Simulation summary

| compound | space group | functional | remark | result |
|---|---|---|---|---|
| Ge2SeTe | Pmn2_1, #31 | rev-vdW-DF2 | - | volume of the conventional unit cell 206.9 Å³; number of formula units Z 2 |
| Al5P3As2 | R3m, #160 | DFT-PBE | - | unit cell volume (hexagonal axes, 30 atoms) 656.9 Å³ |
| Ba8As3PBr4 | R-3m, #166 | r²SCAN+rVV10 | - | cell volume (hexagonal axes) 1812 Å³; number of formula units Z 3; volume per atom 37.76 Å³ |
| PbLi2Sn | Fm-3m | MACE-MPA-0 (machine-learned potential) | - | cell volume 348.8 Å³; number of atoms in the cell 16 |
| Zn2TeSe | P-4m2, #115 | r²SCAN+rVV10 | - | cell volume V 101.0 Å³; number of atoms in the cell 4 |
| SnCd3S2Se2 | Pmm2, #25 | DFT-r2SCAN | - | unit cell volume (8 atoms) 181.0 Å³ |
| GaIn4As5 | Imm2, #44 | DFT-r2SCAN | - | unit cell volume (20 atoms) 545.5 Å³; volume per atom 27.27 Å³ |
| L12 CdPt3 | - | r²SCAN-L | - | unit-cell volume (4 atoms) 66.10 Å³ |
| InCr2 | I4/mmm, #139 | DFT-r2SCAN | - | unit cell volume (6 atoms) 85.99 Å³ |
| Bi2CuNi | P-3m1, #164 | DFT-r2SCAN | - | cell volume V 81.16 Å³; number of formula units Z 1 |
| Ga2Ta3B2 | Immm, #71 | DFT-HSE06 | - | volume of the conventional unit cell 183.7 Å³; number of atoms in the cell 14 |
| Na2Pd3O4 | Immm | MS1 | doubtful: the cell isn't fully relaxed | unit cell volume (18 atoms) 222.0 Å³; volume per atom 12.33 Å³ |
| Ag5Cu2Au | P1 | MACE-MPA-0 (machine-learned potential) | - | unit-cell volume (16 atoms) 265.9 Å³ |
| PtHf2S4Se2 | P3m1, #156 | HSE06+D3(BJ) | - | unit cell volume 187.6 Å³; number of formula units Z 1; volume per atom 20.85 Å³ |
| La2S3 (lanthanum sesquisulfide) | Pnma, #62 | RPBE | - | unit cell volume 520.0 Å³; number of formula units Z 4 |
| ZnPtScMg | F-43m, #216 | PET-MAD-S 1.6 (machine-learned potential) | - | volume of the unit cell (16 atoms) 269.8 Å³ |
| ScCa3NSb2 | Immm, #71 | DFT-PBEsol | - | conventional cell volume (14 atoms) 330.4 Å³; volume per atom 23.60 Å³ |
| AuTa | Pm-3m, #221 | PW91 | - | cell volume 35.91 Å³; number of formula units Z 1 |
| Hf3Si5C8 | P3m1 | DFT-PBEsol | - | conventional cell volume 196.6 Å³; number of atoms in the cell 16; volume per atom 12.29 Å³ |
| Ba2CN2Cl2 | C2/m, #12 | N12 | - | cell volume (14 atoms) 341.4 Å³ |
| rock-salt MnO | Fm-3m | DFT-r2SCAN | not the ground state | volume of the unit cell 88.03 Å³; number of formula units Z 4 |
| Ba3Y4O9 | R3 | DFT-HSE06 | - | cell volume V (hexagonal axes) 812.6 Å³; number of formula units Z 3 |
| RhCo3As4P4 | P1, #1 | DFT-PBEsol | - | conventional cell volume 172.9 Å³; number of atoms in the cell 12; volume per atom 14.41 Å³ |
| Ni6IrCoGe4Si4 | Pm, #6 | PET-OMat-S (machine-learned potential) | - | conventional cell volume 210.7 Å³; number of formula units Z 1 |